Simulation summary

With r2SCAN, we obtain for Nb2N (P42/mnm) a volume of the unit cell (6 atoms) of 82.08 Å³.

Calculations on MgBeSn2P4 (I-4, tetragonal) with HSE06 yield a conventional cell volume (Z = 2) of 353.6 Å³.

With HSE06+D3(BJ), we obtain for Cu2Ga2S3Te (P3m1, trigonal) a unit-cell volume of 157.0 Å³ and a number of formula units Z of 1.

With PBEsol, we obtain for Rh2UO6 (P42/mnm, tetragonal) a unit cell volume (Z = 2) of 209.3 Å³.

With rev-vdW-DF2, we obtain for Cs2Ca2Cl5Br (Cmmm) a volume of the conventional unit cell (20 atoms) of 648.0 Å³ and a volume per atom of 32.40 Å³.

With r2SCAN+rVV10, we obtain for Lu2HfN3Cl (P-6m2) a volume of the unit cell (7 atoms) of 110.2 Å³.

With PBEsol, we obtain for NbIrNiAl (F-43m, cubic) a volume of the conventional unit cell (16 atoms) of 226.3 Å³.

With rVV10, we obtain for C15H10O2 (P-1, triclinic) a volume of the conventional unit cell (54 atoms) of 500.6 Å³.

Calculations on WSnS4 (P-6m2) with LDA yield a unit cell volume (Z = 1) of 114.0 Å³.

Calculations on Hf3N2 (R3m) with PBE yield a unit cell volume (hexagonal axes) of 209.8 Å³, a number of formula units Z of 3 and a volume per atom of 13.99 Å³.

With r2SCAN, we obtain for TiNiCu (I4mm, tetragonal) a cell volume of 75.72 Å³, a number of formula units Z of 2 and a volume per atom of 12.62 Å³.

Calculations on cubic BaMoO3 with HISS yield a unit cell volume (5 atoms) of 64.13 Å³.

With PET-OMat-S+D3(BJ) (machine-learned potential), we obtain for mercury telluride (P63mc, hexagonal) a conventional cell volume of 422.1 Å³ and a number of formula units Z of 6.

Calculations on MgZnSnO4 (Imma, orthorhombic) with PBE yield a unit cell volume (28 atoms) of 331.5 Å³.

With r2SCAN+rVV10, we obtain for Sc2GeSe4 (R-3m, rhombohedral) a volume of the conventional unit cell (hexagonal axes) of 497.5 Å³ and a number of atoms in the cell of 21.

With r2SCAN, we obtain for Ga4Al2N3As3 (R3) a cell volume V (hexagonal axes, Z = 3) of 588.2 Å³.

With r2SCAN+rVV10, we obtain for Co2GaSb (P21, monoclinic) a cell volume of 110.5 Å³, a number of atoms in the cell of 8 and a volume per atom of 13.81 Å³.

With r2SCAN, we obtain for Au2CuSn4 (R-3m, rhombohedral) a cell volume V (hexagonal axes) of 476.7 Å³, a number of formula units Z of 3 and a volume per atom of 22.70 Å³.

With r2SCAN, we obtain for Ta3Re2 (I4/mmm) a conventional cell volume of 165.3 Å³ and a number of atoms in the cell of 10.

Calculations on TaAl4 (C2/m, monoclinic) with PBE yield a unit cell volume (10 atoms) of 169.8 Å³ and a volume per atom of 16.98 Å³.

With PBEsol, we obtain for sodium hexachlorostannate (R3, rhombohedral) a volume of the conventional unit cell (hexagonal axes) of 729.3 Å³, a number of formula units Z of 3 and a volume per atom of 27.01 Å³.

Calculations on AlB2-type terbium diboride with vdW-DF2 yield a conventional cell volume (3 atoms) of 38.46 Å³.

With SevenNet-l3i5 (machine-learned potential), we obtain for AgZrPd2 (P4/mmm, tetragonal) a unit cell volume (4 atoms) of 71.49 Å³.

Calculations on Pb3Sn2Se2Te3 (R3m, rhombohedral) with PET-OMAD-S (machine-learned potential) yield a unit cell volume (hexagonal axes) of 913.2 Å³, a number of atoms in the cell of 30 and a volume per atom of 30.44 Å³.

Calculations on K4FeCrS4 (I222, orthorhombic) with r2SCAN yield a cell volume of 518.2 Å³ and a number of formula units Z of 2.

With vdW-DF2, we obtain for monoclinic tungsten dioxide (P21/c, monoclinic) a cell volume (Z = 4) of 143.2 Å³.

With r2SCAN, we obtain for CuMn2F9 (P-3m1, trigonal) a unit-cell volume of 162.7 Å³, a number of atoms in the cell of 12 and a volume per atom of 13.56 Å³.

With r2SCAN, we obtain for PbAm2Si2S8 (Cc, monoclinic) a volume of the conventional unit cell of 1240 Å³ and a number of formula units Z of 4.

Calculations on TiZrSSe3 (P3m1, trigonal) with r2SCAN+rVV10 yield a unit cell volume of 139.2 Å³ and a number of formula units Z of 1.

With SevenNet-0+D3(BJ) (machine-learned potential), we obtain for Rb3MnO4 (I-42m) a unit cell volume (Z = 2) of 332.5 Å³.

Calculations on CdHgZn3S3Te2 (Cm, monoclinic) with optPBE-vdW yield a volume of the conventional unit cell of 525.9 Å³ and a number of formula units Z of 2.

With SevenNet-0 (machine-learned potential), we obtain for K2SbO3F (I4mm, tetragonal) a volume of the conventional unit cell of 221.0 Å³ and a number of atoms in the cell of 14.